crystal	symmetry	functional	result
germania	I-4m2	MACE-MPA-0 (machine-learned potential)	unit cell volume (Z = 8) 429.8 Å³
InAl5Se5S	Cm	rev-vdW-DF2	volume of the conventional unit cell 606.4 Å³; number of atoms in the cell 24; volume per atom 25.27 Å³
Pd3Au2In2	C2/m	DFT-PBEsol	unit cell volume (Z = 2) 233.7 Å³
BaSrCa4P2Bi2	I4mm	hybrid DFT (HSE06)	unit cell volume (20 atoms) 738.8 Å³